Simulation summary

| formula | space group | system | method | remark | result | expt. |
|---|---|---|---|---|---|---|
| MnLiPO4 | No. 62 | - | DFT (PBE) | of the electrons alone, at long wavelengths | refraction index 1.81; birefringence 0.0473 | refractive index = 1.673 (lithiophilite, olivine type, at 589 nm, middle principal value, natural mineral), size of the birefringence = 0.01 (lithiophilite, single crystal, at 589 nm) |
| stibiocolumbite (NbSbO4) | - | - | DFT (r2SCAN) | of the electrons alone, at long wavelengths | refraction index 2.37; birefringence 0.0374 | refractive index = 2.419 (stibiocolumbite, single crystal, at 589 nm, middle principal value) |
| cubic diamond (C) | - | - | r2SCANh | of the electrons alone, at long wavelengths | refraction index 2.38; birefringence 0.000 | refractive index = 2.4 (diamond, 293 K); C (graphite, P63/mmc): size of the birefringence = 0.5 (single crystal) |
| NaCl-type LiBr | - | - | hybrid DFT (HSE06) | of the electrons alone, at long wavelengths | refraction index 1.80; birefringence 0.000 | refractive index = 1.783 (cubic, single crystal, at 589 nm, 298 K) |
| AlGa3N4 | No. 215 | - | DFT (r2SCAN) | - | refraction index 2.263 | - |
| livingstonite (HgSb4S8) | - | - | DFT-LDA | of the electrons alone, at long wavelengths | refraction index 3.79; birefringence 0.600 | - |
| FeTa2O6 | P42/mnm | - | HSE06, on the structure from r2SCAN+U, of the electrons alone, at long wavelengths | - | refraction index 2.205; birefringence 0.096 | refractive index = 2.27 (tapiolite, at 671 nm) |
| AcSbSe3 | P21/c | - | r2SCANh, of the electrons alone, at long wavelengths | - | refraction index 2.802; birefringence 0.319 | - |
| rock-salt NaF | No. 225 | geometry: r2SCAN | DFT (PBEsol) | on the structure from r²SCAN, of the electrons alone, at long wavelengths | refraction index 1.38; birefringence 0.000 | refractive index = 1.327 (298 K) |